Computed values

r²SCAN gives SrLaAgSe3 in C2/m a unit cell volume (24 atoms) of 676.3 Å³ and a volume per atom of 28.18 Å³.

GGA-PBEsol predicts that YMn2Si in R3m has a unit cell volume (hexagonal axes) of 193.8 Å³, a number of formula units Z of 3 and a volume per atom of 16.15 Å³.

r²SCAN predicts that Ti6MnIn2 in P-62m has a unit cell volume (9 atoms) of 161.8 Å³ and a volume per atom of 17.98 Å³.

GGA-PBEsol gives WPt4Ag3 in I4/mmm a unit cell volume of 249.8 Å³ and a number of formula units Z of 2.

LDA predicts that Zr2CN in P4/mmm has a unit cell volume (4 atoms) of 48.36 Å³.

SevenNet-l3i5 (machine-learned potential) predicts that Ta2WRu in Fm-3m has a unit cell volume of 265.1 Å³ and a number of formula units Z of 4.

PBE+D3(BJ) gives Ta2MoWO11 in R3m a unit cell volume (hexagonal axes, Z = 3) of 709.5 Å³ and a volume per atom of 15.77 Å³.

r²SCAN gives Co2CuAl4 in R-3m a unit cell volume (hexagonal axes) of 271.8 Å³, a number of formula units Z of 3 and a volume per atom of 12.94 Å³.

r²SCAN+U predicts that Na3MoO4 in P-1 has a unit cell volume (Z = 2) of 192.3 Å³.

r²SCAN+rVV10 gives La6Ge2Te3Se in C2/m a unit cell volume of 766.1 Å³ and a number of formula units Z of 2.

GGA-PBEsol predicts that BaRh2B2 in I4/mmm has a unit cell volume of 169.8 Å³ and a number of formula units Z of 2.

PET-OMAD-S (machine-learned potential) predicts that CsGaS2 in C2 has a unit cell volume (16 atoms) of 537.4 Å³.

PET-OMat-S (machine-learned potential) predicts that Hf2CSi in Pmn21 has a unit cell volume of 129.5 Å³, a number of formula units Z of 2 and a volume per atom of 16.19 Å³.

r²SCAN+U gives NaMnAsO4 in R-3 a unit cell volume (hexagonal axes) of 606.9 Å³ and a number of atoms in the cell of 42.

r²SCAN gives MnFeGe in Pnma a unit cell volume of 159.8 Å³, a number of formula units Z of 4 and a volume per atom of 13.32 Å³.

r²SCAN predicts that Ag8Mg3PtGa4F28 in P1 has a unit cell volume (44 atoms) of 579.0 Å³.

r²SCAN gives LiIrAl2 in Fm-3m a unit cell volume of 216.2 Å³ and a number of atoms in the cell of 16.

PET-OMAD-S (machine-learned potential) gives ordered Si0.5Ge0.5 in R-3m a unit cell volume (hexagonal axes) of 255.1 Å³ and a number of atoms in the cell of 12.

r²SCAN predicts that La2Pd21Si6 in Fm-3m has a unit cell volume of 1829 Å³, a number of atoms in the cell of 116 and a volume per atom of 15.77 Å³.

r²SCAN predicts that In3BN4 in P-43m has a unit cell volume of 99.97 Å³, a number of formula units Z of 1 and a volume per atom of 12.50 Å³.

r²SCAN predicts that ordered FrZn0.5Cd0.5I3 in P-3m1 has a unit cell volume (10 atoms) of 429.6 Å³ and a volume per atom of 42.96 Å³.

r²SCAN gives GaAl4As4Sb in I-4m2 a unit cell volume of 481.9 Å³ and a number of formula units Z of 2.

SevenNet-l3i5 (machine-learned potential) predicts that Sc5Bi4Se in Immm has a unit cell volume of 514.8 Å³ and a number of formula units Z of 2.

LDA predicts that sulfur in R-3m has a unit cell volume (hexagonal axes, 6 atoms) of 116.0 Å³.

r²SCAN predicts that MnCu3 in Pm-3m has a unit cell volume (Z = 1) of 49.56 Å³ and a volume per atom of 12.39 Å³.

GGA-PBEsol gives Fe4Ni2InGa in P-4m2 a unit cell volume of 97.39 Å³, a number of formula units Z of 1 and a volume per atom of 12.17 Å³.

r²SCAN predicts that Pd4In3Ga in P3_1 has a unit cell volume of 411.8 Å³ and a number of formula units Z of 3.

SG4 predicts that Ti4GaC2O in P-6m2 has a unit cell volume (8 atoms) of 92.16 Å³.

r²SCAN predicts that Al2TeO6 in Pbcn has a unit cell volume (36 atoms) of 341.3 Å³.

r²SCAN predicts that iron metagermanate clinopyroxene has a unit cell volume (40 atoms) of 452.6 Å³ and a volume per atom of 11.32 Å³.

HSE06+D3(BJ) gives C10H20MgO12 in P-1 a unit cell volume (43 atoms) of 366.9 Å³.

r²SCAN predicts that Ba2AgNiO4 in Cmmm has a unit cell volume of 258.1 Å³ and a number of formula units Z of 2.